{"compound": "BiCuS2(001) grown on AuBr(001)", "method": "r²SCAN+rVV10 with HSE06 band edges", "barrier height for electrons going from the substrate to the film [eV]": -1.39}
{"compound": "CaO(100) grown on Cu3TaS4(100)", "method": "r²SCAN+rVV10 with HSE06 band edges", "barrier height for electrons going from the substrate to the film [eV]": 1.94}